Calculations on Rb4AgAuBi2 in C2/m with r2SCAN+rVV10 yield a field gradient Vzz (Rb) of -1.73 ×10²¹ V/m², a field gradient's asymmetry (Rb) of 0.31, a quadrupole coupling size (Rb) of 5.57 MHz, a highest NQR line (Rb) of 2.83 MHz, a field gradient Vzz (Ag) of -18.5 ×10²¹ V/m² and a field gradient's asymmetry (Ag) of 0.03.

With r2SCAN meta-GGA, we obtain for Ca2Au6Si in Fm-3m a plasma frequency of 6.41 eV, a rms Fermi velocity of 10.3 ×10⁵ m/s and a resistivity times mean free path of 12.9 ×10⁻¹⁶ Ω m².

With HSE06 hybrid DFT, we obtain for monoclinic HfVSi2O7 in C2 a lowest optical phonon at the zone centre (negative if imaginary) of 142.0 cm⁻¹.

With rVV10, we obtain for triclinic C6H5BrN2 in P-1 a formation energy of -0.10 eV/atom.